First-principles data

formula  space group  method  remark  result
BiPt$_{4}$Sb$_{7}$  R3  DFT (r2SCAN)  -  unit cell volume (hexagonal axes, 36 atoms) 838.0 Å³; volume per atom 23.28 Å³
C$_{14}$H$_{18}$CuIN$_{4}$S$_{2}$  C2/c  r2SCAN+rVV10  -  conventional cell volume (160 atoms) 1666 Å³
Au$_{2}$MoNb$_{2}$  I4/mmm  MS-PBEl  -  conventional cell volume (Z = 2) 169.1 Å³; volume per atom 16.91 Å³
ZnNi$_{2}$Sc$_{3}$  P4/mmm  hybrid DFT (HSE06)  -  unit cell volume (6 atoms) 100.2 Å³; volume per atom 16.70 Å³
GaNi$_{4}$Sc$_{4}$Si$_{3}$  P2/m  hybrid DFT (HSE06)  -  unit cell volume 171.4 Å³; number of formula units Z 1; volume per atom 14.28 Å³
thulium vanadate  I4$_{1}$/a  PET-OMat-S (machine-learned potential)  -  volume of the conventional unit cell (Z = 4) 283.0 Å³
BaCaHg2Bi4  Imma  DFT (PBEsol)  -  unit cell volume (32 atoms) 941.9 Å³; volume per atom 29.44 Å³
Al$_{2}$Co$_{3}$Mn  P4/mmm  DFT (r2SCAN)  -  unit cell volume 69.00 Å³; number of atoms in the cell 6
TaTiSi$_{4}$  F222  SevenNet-l3i5 (machine-learned potential)  -  cell volume (24 atoms) 348.2 Å³
Os$_{2}$EuTlO$_{8}$  C2/c  DFT (r2SCAN)  -  unit cell volume (Z = 4) 642.2 Å³; volume per atom 13.38 Å³
Pd2InTe  P-6m2  DFT (r2SCAN)  -  conventional cell volume 82.76 Å³; number of atoms in the cell 4
zinc-blende aluminum phosphide  F$\bar{4}$3m  GFN1-xTB (tight binding)  -  volume of the unit cell 172.0 Å³; number of formula units Z 4
Al$_{2}$InPAs$_{2}$  I$\bar{4}$m2  DFT (PBEsol)  -  cell volume 283.6 Å³; number of atoms in the cell 12
cesium hexafluoroarsenate  R$\bar{3}$  DFT (LDA)  -  unit cell volume (hexagonal axes) 355.2 Å³; number of atoms in the cell 24
Sn2Si  C2/m  DFT (PBEsol)  doubtful: it relaxed to a cell whose proportions differ from the given one's by over 8%  volume of the conventional unit cell (Z = 4) 349.4 Å³
In$_{4}$RhIr$_{3}$  Im$\bar{3}$m  DFT (r2SCAN)  -  unit cell volume 267.0 Å³; number of formula units Z 2; volume per atom 16.69 Å³
MgGe$_{3}$O$_{4}$  Amm2  rev-vdW-DF2  -  conventional cell volume 234.4 Å³; number of atoms in the cell 16; volume per atom 14.65 Å³
Au$_{2}$PdCa  P4/mmm  DFT (r2SCAN)  -  unit cell volume (4 atoms) 73.72 Å³
Sn$_{2}$In$_{5}$MgNi$_{4}$  P$\bar{4}$2m  PET-OMat-S (machine-learned potential)  -  unit cell volume (12 atoms) 240.4 Å³; volume per atom 20.03 Å³
NbNa$_{3}$Se$_{4}$  P$\bar{4}$3m  DFT (PBE)  -  cell volume 370.2 Å³; number of formula units Z 1
ZrPdTe$_{3}$  P2$_{1}$/m  r2SCAN+rVV10  -  unit cell volume (10 atoms) 274.2 Å³
ZnCd$_{3}$S$_{3}$Se  Pmm2  DFT (LDA)  -  unit cell volume 184.1 Å³; number of formula units Z 1
Y3GeTeSe  C2  hybrid DFT (HSE06)  -  volume of the unit cell (Z = 2) 314.6 Å³; volume per atom 26.21 Å³
V$_{2}$F$_{9}$  R$\bar{3}$  r2SCAN+U  -  unit-cell volume (hexagonal axes, 66 atoms) 1141 Å³
PdGeTe$_{3}$  C2/m  r2SCAN+rVV10  -  unit cell volume 603.8 Å³; number of formula units Z 4
LaYTeO6  P321  DFT (r2SCAN)  -  unit cell volume 393.7 Å³; number of formula units Z 3
Al$_{6}$Zn$_{3}$Nb$_{4}$Si$_{3}$  Pmm2  MACE-MPA-0 (machine-learned potential)  -  unit cell volume 239.3 Å³; number of atoms in the cell 16
tetragonal molybdenum dioxide  -  DFT (PBE)  -  volume of the unit cell (6 atoms) 66.50 Å³
CdRbP  P4/nmm  PET-OMat-S+D3(BJ) (machine-learned potential)  -  volume of the conventional unit cell 160.6 Å³; number of formula units Z 2
Zr4V4SiGe3  Pm  HISS  -  unit cell volume 197.1 Å³; number of formula units Z 1
SnCu$_{2}$Ba  R$\bar{3}$m  DFT (PBEsol)  -  unit cell volume (hexagonal axes, 12 atoms) 288.0 Å³
GaIrRuCr  F$\bar{4}$3m  DFT (PBEsol)  not the ground state  unit cell volume 212.2 Å³; number of atoms in the cell 16; volume per atom 13.27 Å³